Simulation summary

r2SCAN+rVV10 run on SrCaMgSbAs [Cmc21], at 600 K finished: cubic force at classical thermal amplitudes (% of harmonic) = 25, percent 4-phonon contribution to τ⁻¹ of heat-carrying phonons = 14, percentage contribution of tunneling to thermal conductivity = 12
r2SCAN+rVV10 run on C8H5BrN4 [#14] finished: avg. Bader charge (C) = 0.57 e, avg. Bader charge (H) = 0.12 e, avg. Bader charge (N) = -1.28 e, avg. Bader charge (Br) = -0.02 e
r²SCAN run on Sc6BiAs2Te3 [#12] finished: electric field gradient Vzz at Bi = 7.24 ×10²¹ V/m², EFG asymmetry parameter η at the Bi site = 0.08, absolute value of the nuclear quadrupole coupling constant of bismuth = 73.8 MHz, highest-frequency Bi NQR line = 12.3 MHz, electric field gradient Vzz at As = -1.44 ×10²¹ V/m², EFG asymmetry parameter η at the As site = 0.03
r²SCAN run on AgAu4Sn [#12] finished: DOS at the Fermi level = 0.30 per eV per atom